Simulation summary

BaVO3Cl [Pnma] was studied in DFT-r2SCAN, where its electron Fröhlich parameter αe equals 5.76, its Fröhlich electron-phonon coupling parameter for holes equals 6.98 and its average longitudinal optical (LO) phonon energy equals 48 meV.
Ga3AlO6 [R-3] was studied in DFT-r2SCAN, where its electron Fröhlich parameter αe equals 1.32, its polaron binding energy E_pol (electron) equals 114 meV, its polaron effective mass m*p (electron) equals 0.38 m_0 and its average longitudinal optical (LO) phonon energy equals 85 meV.